First-principles data

When CdNaAsO4 [I-4, tetragonal] is calculated with GGA-PBEsol, the calculated direct gap E_g,dir is 2.656 eV.
We ran r²SCAN on PuCr2K2S6 [C2/m, monoclinic] and found that its heat of formation is -1.44 eV atom⁻¹.
We ran r²SCAN on Pt6RhCo3La2 [C2/m, monoclinic] (remark: not the ground state) and found that its calculated E_g is 0.00 eV.
We ran r2SCAN+rVV10 on Y3P2Te [P63/mmc, hexagonal] and found that its V_zz at the P nucleus is 0.66 ×10²¹ V/m², its EFG asymmetry parameter η at the P site is 0.00, its V_zz at the Te nucleus is 5.31 ×10²¹ V/m² and its EFG asymmetry parameter η at the Te site is 0.00.